Calculated properties

Q: What does r2SCAN give for Ca2SiB2O7 (P-421m)?
A: The highest infrared-active longitudinal optical mode frequency is 1343 1/cm.